DFT results

Ta3Nb2Al in Cmmm by r²SCAN => number of electrons in occupied 5d states per Ta atom 3.9, Ta 5d-band center vs. E_F (occupied states) -1.88 eV, number of electrons in occupied 4d states per Nb atom 4.4, Nb 4d-band center vs. E_F (occupied states) -1.78 eV, number of electrons in occupied 3p states per Al atom 2.4, Al 3p-band center vs. E_F (occupied states) -2.80 eV
PbZrO4 in P2/c, element: Zr by harmonic phonons in HSE06 (as a correction to r2SCAN's) => lowest ω_opt(Γ) from HSE06 (< 0 if imaginary) 104 cm-1, HSE06 highest zone-center phonon frequency without the non-analytical correction 714 cm-1, HSE06 frequency of the lowest cell-doubling zone-boundary mode (imaginary modes shown as negative) 63 cm-1, largest imaginary phonon frequency (HSE06, given as negative, 0 if none) 0 cm-1, upper limit of the phonon spectrum calculated with HSE06 720 cm-1, average phonon frequency (HSE06) 337 cm-1
Sr₂IrO₃ in Immm, #71 by r²SCAN => mean Bader charge on strontium atoms 1.56 e, mean Bader charge on iridium atoms 0.75 e, mean Bader charge on oxygen atoms -1.29 e
Cs₂PtH₆ in Fm3̄m, #225 by HSE06+BSE => lowest bright exciton energy 4.039 eV, n_BSE(589 nm) 1.882
Mg₃Sn₂ in R3̄c, #167 by r²SCAN => plasma frequency 2.61 eV, Fermi-surface rms average of v_F 6.45 ×10⁵ m/s, λ × ρ_0 53.8 ×10⁻¹⁶ Ω m², lowest free-carrier plasma energy 1.68 eV, ħω_p (max) 3.85 eV, product of resistivity and electron mean free path along the most favourable axis 31.5 ×10⁻¹⁶ Ω m²
Ti₁₀Mn₈FeRu in I4/mmm, #139 by r²SCAN (remark: doubtful) => ΔH_f -0.22 eV/atom
Hg2SBrCl in C2/m by r2SCAN+rVV10 => number of electrons in occupied 5d states per Hg atom 9.9, occupied Hg 5d band center relative to the valence band maximum -5.83 eV, number of electrons in occupied 3p states per S atom 4.8, occupied S 3p band center relative to the valence band maximum -2.11 eV, number of electrons in occupied 4p states per Br atom 5.5, occupied Br 4p band center relative to the valence band maximum -1.69 eV
Mg₂Ga₂Se₅ in P3̄m1, #164 by HSE06+SOC => intrinsic S at 900 K -578 uV/K
Lu3AsSe3 in I4132 by r²SCAN => V/N 25.9 A^3/atom
CrSbO₄ in Cmmm, #65 by r2SCAN+U => m_e* 0.59 m_0
amorphous In₀.₆₄Zn₀.₂₁Ga₀.₀₉Sn₀.₀₆O₁.₄₃ by r²SCAN (remark: a learned potential made the glass) => ε_s 14.716
La2Rh3IrSn4 in P-4m2 by r²SCAN => N(E_F) 0.63 per eV per atom